At the r2SCAN level, CuPtS2 in P2/m shows a total magnetic moment of 0.00 μB/formula unit.
According to r2SCAN, BaMg2MoO6 in P-1 has a total magnetic moment of 0.00 μB/formula unit.
At the HSE06 level, SrZnBiH in P3m1 shows a total magnetic moment of 0.00 μB/formula unit.
According to r2SCAN, MgZrGe in Pnma has a total magnetic moment of 0.00 μB/formula unit.
At the HSE06 level, ZnBeS2 in I-42d shows a total magnetic moment of 0.00 μB/formula unit.
At the r2SCAN+rVV10 level, FrCsTe in F-43m shows a total magnetic moment of 0.00 μB/formula unit.
According to r2SCAN, Sc11Mg9Rh4 in Cmmm has a total magnetic moment of 0.88 μB/formula unit.
According to r2SCAN, CoPd3In2Se6 in P-3m1 has a total magnetic moment of 0.00 μB/formula unit.
According to WC, Mn2RuC6N6 in P-31m (remark: not the ground state) has a total magnetic moment of 10.00 μB/formula unit.
At the r2SCAN level, Be2Si2SbP3 in C2 shows a total magnetic moment of 0.00 μB/formula unit.
According to r2SCAN+rVV10, Mg3ZnSe4 in P-43m has a total magnetic moment of 0.00 μB/formula unit.
At the LDA level, MnRhCoAl in P-42m (remark: another spin order may be lower) shows a total magnetic moment of 4.05 μB/formula unit.